## ScCoB2 [Pnma]
DFT-r2SCAN results
total magnetic moment: 0.00 μB/formula unit

## tetragonal CoPt3 [No. 139]
WC results
total magnetic moment: 2.79 μB/formula unit

## hexagonal ZrBeB [No. 187]
DFT-PBE results
total magnetic moment: 0.00 μB/formula unit

## cubic RuTe2 [No. 205]
DFT-r2SCAN results
total magnetic moment: 0.00 μB/formula unit

## Cs8NiPt3As8 [C2/m]
DFT-HSE06 results
total magnetic moment: 0.00 μB/formula unit

## cubic MgNbNiIr [No. 216]
DFT-r2SCAN results
total magnetic moment: 0.00 μB/formula unit

## huntite-type GdFe3(BO3)4
BEEF-vdW results
remark: in its own antiferromagnetic order
total magnetic moment: 0.00 μB/formula unit

## orthorhombic NaMnO2 [No. 62]
r²SCAN+U results
total magnetic moment: 0.00 μB/formula unit

## tetragonal Nb3Mo2 [No. 139]
DFT-r2SCAN results
total magnetic moment: 0.00 μB/formula unit

## Y3Sc7O14 [P1]
DFT-r2SCAN results
total magnetic moment: 0.00 μB/formula unit

## BeSi2Sb2 [C2]
r²SCAN+rVV10 results
total magnetic moment: 0.00 μB/formula unit

## monoclinic KCuAu2S2 [No. 15]
DFT-r2SCAN results
total magnetic moment: 0.00 μB/formula unit

## rhombohedral RbSb(BO3)2 [No. 148]
DFT-r2SCAN results
total magnetic moment: 0.00 μB/formula unit

## diopside-type CaMgGe2O6
DFT-r2SCAN results
total magnetic moment: 0.00 μB/formula unit

## triclinic Ag8MoSb7S8 [No. 1]
r²SCAN+rVV10 results
remark: the magnetic order is undecided
total magnetic moment: 1.23 μB/formula unit

## Na3Mn3BiP2 [C2/m]
r²SCAN+rVV10 results
total magnetic moment: 0.00 μB/formula unit

## orthorhombic Mn2N [No. 58]
DFT-r2SCAN results
remark: another spin order may be lower
total magnetic moment: 5.01 μB/formula unit

## cubic LaB6 [No. 221]
DFT-PBEsol results
total magnetic moment: 0.00 μB/formula unit

## monoclinic CsLiCd3O4 [No. 8]
DFT-r2SCAN results
total magnetic moment: 0.00 μB/formula unit

## corkite (PbFe3(PO4)(SO4)(OH)6)
r²SCAN+U results
total magnetic moment: 0.00 μB/formula unit

## TaV2B2 [Pmc21]
DFT-r2SCAN results
total magnetic moment: 0.00 μB/formula unit

## tetragonal TlCuTe [No. 129]
r²SCAN+rVV10 results
total magnetic moment: 0.00 μB/formula unit

## orthorhombic Mn4CoRhGe4 [No. 25]
DFT-r2SCAN results
total magnetic moment: 0.00 μB/formula unit

## LiNbO3-type ZnSnO3
r²SCAN+rVV10 results
total magnetic moment: 0.00 μB/formula unit